Calculated properties

rhombohedral K3Tl3CaI8 [R-3m] by r2SCAN+rVV10 → theoretical VBM–CBM gap 3.55 eV
cubic FrAlO2 [Fd-3m] by DFT-HSE06 → theoretical VBM–CBM gap 5.62 eV
orthorhombic Zr3TaRu4 [Pmmm] by DFT-r2SCAN → 4d-projected electron count per Zr site in the occupied bands 2.9, mean energy of the filled zirconium 4d states measured from the Fermi level -3.26 eV, 5d-projected electron count per Ta site in the occupied bands 3.7, mean energy of the filled tantalum 5d states measured from the Fermi level -3.55 eV, 4d-projected electron count per Ru site in the occupied bands 7.4, mean energy of the filled ruthenium 4d states measured from the Fermi level -3.21 eV
orthorhombic Ga2TaSbO8 [Cmmm] by r2SCAN shifted to the HSE06 gap → threshold energy for direct absorption of 1 per micrometer 4.25 eV, theoretical absorption onset energy minus bandgap 0.76 eV, threshold energy for direct absorption of 10 per micrometer 5.47 eV, direct optical absorption coefficient α at λ = 589 nm 0.00 per μm, ideal solar cell efficiency η (thickness L = 0.5 μm, direct absorption) 0.0 %
rhombohedral Ti3ON [R3c] by DFT-r2SCAN → bulk modulus K 229 GPa
monoclinic Pt2VS6 [C2/m] by rVV10+SOC → net spin moment 0.11 μ_B/atom
Ba6Bi2Al12O27 [R3] by r2SCAN shifted to the HSE06 gap + spin-orbit coupling → n_o(589 nm) 1.79, real part of the refractive index for E ∥ c at 589 nm 1.80
hexagonal Y3Pd2In4 [P-6] by DFT-r2SCAN → volume-normalised absorption cross-section of a small spherical particle in water over 400–700 nm 14 μm²/μm³, volume-normalised absorption cross-section of a small spherical particle in water over 700–1350 nm 4.8 μm²/μm³
ZnTe [R3m] by DFT-PBEsol → min. optical phonon freq. at Γ (imag. as negative) 37.38 cm^-1
hexagonal V4C2SnPb [P-6m2] by AM05 (remark: doubtful: it includes the strain energy of another functional's geometry) → ΔE_f -0.32 eV per atom
rhombohedral MnCN2 [R-3m] by DFT-r2SCAN → vibrational contribution to the free energy at 50 K 100 meV/atom, vibrational contribution to the free energy at 100 K 99 meV/atom, vibrational contribution to the free energy at 200 K 90 meV/atom, vibrational contribution to the free energy at 298 K 75 meV/atom, vibrational contribution to the free energy at 600 K -4 meV/atom, vibrational contribution to the free energy at 1000 K -159 meV/atom
monoclinic Ba2BiTaO6 by DFT-r2SCAN → clamped-ion dielectric permittivity ε(∞) 5.14, phonon contribution to the static permittivity 102, optical index n 2.27, birefringence magnitude 0.017, reflectance in the transparent region below the gap 0.150, α_el 21.8 Å³ per formula unit